Calculated properties

| compound | symmetry | functional | result |
|---|---|---|---|
| Ni6FeMn | P4/mmm | PBE | unit-cell volume 90.17 Å³; number of atoms in the cell 8 |
| GaAl3P3As | Pm | LDA | unit-cell volume (8 atoms) 165.1 Å³ |